r2SCAN meta-GGA run on Ba2ScHO3 (P4/nmm) finished: volume of the unit cell (14 atoms) = 238.7 Å³